DFT results

compound, symmetry, theory, result
Ca5 Ge6 Pd6, "Im-3m, cubic", DFT (r2SCAN), volume of the conventional unit cell (34 atoms) 675.6 Å³
As2 Ba1 Cu1 Mn1, "I-4m2, tetragonal", DFT (r2SCAN), cell volume V (Z = 2) 221.3 Å³
Br2 H1 La1, "P63/mmc, hexagonal", MACE-MPA-0+D3(BJ) (machine-learned potential), unit cell volume 209.9 Å³; number of formula units Z 2
Cu1 F32 Sr3 Y8, "Cm, monoclinic", r2SCAN0, conventional cell volume (88 atoms) 1176 Å³
LiAlSi2N4, I-4, DFT (r2SCAN), volume of the unit cell (Z = 2) 153.6 Å³
Sc2ZnAl2, P4/mbm, PET-OMat-S (machine-learned potential), conventional cell volume (10 atoms) 193.3 Å³
Cu1 Sb1 Sn1, "F-43m, cubic", DFT-LDA, volume of the unit cell 261.1 Å³; number of formula units Z 4
Hf2Zr2CoRuSi4, Cm, DFT (PBEsol), unit-cell volume (Z = 2) 319.5 Å³
S2 Sc2 Se1, "I-4m2, tetragonal", DFT (PBEsol), conventional cell volume 235.2 Å³; number of atoms in the cell 10
PaSc2Zr4Ir3, P4/mbm, DFT (r2SCAN), cell volume 432.6 Å³; number of formula units Z 2
PaCoSn, F-43m, DFT (r2SCAN), unit-cell volume (12 atoms) 255.5 Å³; volume per atom 21.29 Å³
Mg2 Ni3 Si1, "R-3m, rhombohedral", TM, volume of the unit cell (hexagonal axes) 230.6 Å³; number of atoms in the cell 18
Ir8 Na7 O24, "R3, rhombohedral", DFT (r2SCAN), cell volume (hexagonal axes) 1508 Å³; number of formula units Z 3; volume per atom 12.89 Å³
Ca3 Sn5, "P21/m, monoclinic", DFT (r2SCAN), conventional cell volume (Z = 2) 486.1 Å³
Ba3 Hf4 O21 Ta4, "Cmcm, orthorhombic", DFT (r2SCAN), unit cell volume 1823 Å³; number of formula units Z 4; volume per atom 14.24 Å³
ordered K0.25Na0.5Li0.25Ge0.5Si0.5, "Pnma, orthorhombic", DFT (r2SCAN), conventional cell volume 794.9 Å³; number of atoms in the cell 32; volume per atom 24.84 Å³
Ag2 Au1, "I4/mmm, tetragonal", DFT (PBEsol), unit cell volume (Z = 2) 101.1 Å³
Mo2 V5, "I4/mmm, tetragonal", PET-OMAD-S (machine-learned potential), unit cell volume (14 atoms) 189.9 Å³
NiNb, Pm-3m, PET-OMat-S (machine-learned potential), volume of the unit cell 29.27 Å³; number of atoms in the cell 2
Ca1 Se2 Sn1 Sr2 Te2, "P2/m, monoclinic", WC, cell volume V 249.0 Å³; number of formula units Z 1
Bi2TeSe2, P3m1, r2SCAN+rVV10, volume of the conventional unit cell (Z = 4) 631.4 Å³
Mg4 Pt5 Ti1, "P4/mmm, tetragonal", DFT (r2SCAN), conventional cell volume 154.9 Å³; number of formula units Z 1
Nb2 Ru3 Ti2 W1, "I4mm, tetragonal", MACE-MPA-0 (machine-learned potential), conventional cell volume (32 atoms) 502.2 Å³; volume per atom 15.69 Å³
YScAg2Ge2, P3m1, hybrid DFT (HSE06), unit cell volume (6 atoms) 119.7 Å³
hafnium, "Pm-3n, cubic", OFR2, volume of the unit cell (8 atoms) 174.0 Å³
As1 Ca1 Na1 O4, "I-4, tetragonal", WC, unit cell volume 247.0 Å³; number of formula units Z 2
V6GeSi, Pm-3, DFT (r2SCAN), volume of the unit cell 104.2 Å³; number of formula units Z 1; volume per atom 13.03 Å³
tin dioxide, "Fd-3m, cubic", DFT (PBEsol), cell volume V (48 atoms) 718.9 Å³
Ga1 Ni2 Y2, "Immm, orthorhombic", DFT-LDA, unit cell volume (10 atoms) 171.2 Å³
CsCoSe2, C2/m, DFT-LDA, unit cell volume (Z = 2) 179.0 Å³
Au1 Co4 Sc1, "F-43m, cubic", r2SCAN+rVV10, unit cell volume 316.0 Å³; number of formula units Z 4; volume per atom 13.17 Å³
Ca2AlO4, I4/mmm, DFT (PBEsol), unit cell volume 159.4 Å³; number of formula units Z 2